With DFT (r2SCAN), we obtain for Sr4La5In5Ta2O24 (P-1) a unit cell volume of 569.6 Å³ and a number of formula units Z of 1.
Calculations on C22H12S4 (P-1, triclinic) with PET-MAD-S 1.6+D3(BJ) (machine-learned potential) (remark: doubtful: it relaxed to a cell whose proportions differ from the given one's by over 8%) yield a unit cell volume (76 atoms) of 823.3 Å³.